Simulation summary

cubic TcEuSrH6 in #216 was studied in r2SCAN, where its field gradient Vzz (Sr) equals 2.09 ×10²¹ V/m², its field gradient's asymmetry (Sr) equals 0.00, its quadrupole coupling size (Sr) equals 15.4 MHz, its highest NQR line (Sr) equals 2.57 MHz, its field gradient Vzz (Eu) equals 7.06 ×10²¹ V/m² and its field gradient's asymmetry (Eu) equals 0.00.

tetragonal Al2Pd2Ba in #139 was studied in r2SCAN, where its field gradient Vzz (Ba) equals -1.84 ×10²¹ V/m², its field gradient's asymmetry (Ba) equals 0.00, its quadrupole coupling size (Ba) equals 10.5 MHz, its highest NQR line (Ba) equals 5.24 MHz, its field gradient Vzz (Pd) equals -0.51 ×10²¹ V/m² and its field gradient's asymmetry (Pd) equals 0.00.

monoclinic Fe2Mg5Ca8Si16O48 in #5 was studied in r2SCAN+U, where its field gradient Vzz (Fe) equals -4.09 ×10²¹ V/m² and its field gradient's asymmetry (Fe) equals 0.88.

tetragonal InCu2AgF8 in #82 was studied in r2SCAN+U, where its field gradient Vzz (Ag) equals 3.54 ×10²¹ V/m², its field gradient's asymmetry (Ag) equals 0.00, its field gradient Vzz (In) equals 1.57 ×10²¹ V/m², its field gradient's asymmetry (In) equals 0.00, its quadrupole coupling size (In) equals 29.2 MHz and its highest NQR line (In) equals 4.87 MHz.

cubic Cr4NbZr in #216 was studied in r2SCAN, where its field gradient Vzz (Zr) equals 0.00 ×10²¹ V/m², its field gradient Vzz (Nb) equals 0.00 ×10²¹ V/m², its field gradient Vzz (Cr) equals -1.31 ×10²¹ V/m², its field gradient's asymmetry (Cr) equals 0.00, its quadrupole coupling size (Cr) equals 4.76 MHz and its highest NQR line (Cr) equals 2.38 MHz.

Within r2SCAN+rVV10, trigonal ReThBr in #164 is found to have a field gradient Vzz (Re) of -4.46 ×10²¹ V/m², a field gradient's asymmetry (Re) of 0.05, a quadrupole coupling size (Re) of 209 MHz, a highest NQR line (Re) of 62.8 MHz, a field gradient Vzz (Br) of -1.06 ×10²¹ V/m² and a field gradient's asymmetry (Br) of 0.00.

orthorhombic RuW2B2 in #58 was studied in r2SCAN, where its field gradient Vzz (Ru) equals 6.90 ×10²¹ V/m², its field gradient's asymmetry (Ru) equals 0.44, its quadrupole coupling size (Ru) equals 76.8 MHz and its highest NQR line (Ru) equals 22.2 MHz.

triclinic C13H14AgF3N2O5S in #2 was studied in r2SCAN+rVV10, where its field gradient Vzz (Ag) equals -22.0 ×10²¹ V/m², its field gradient's asymmetry (Ag) equals 0.38, its field gradient Vzz (S) equals 3.21 ×10²¹ V/m², its field gradient's asymmetry (S) equals 0.14, its quadrupole coupling size (S) equals 5.38 MHz and its highest NQR line (S) equals 2.70 MHz.